LiVO2 in Cm by PBE => unit-cell volume (24 atoms) 206.2 Å³